Simulation summary

| Compound | Space group | Method | m_orb(Cr) for M ∥ b [μB] | m_orb(V) for M ∥ b [μB] |
|---|---|---|---|---|
| Li2CrVO4 | C2/m | r2SCAN+SOC | -0.023 | -0.037 |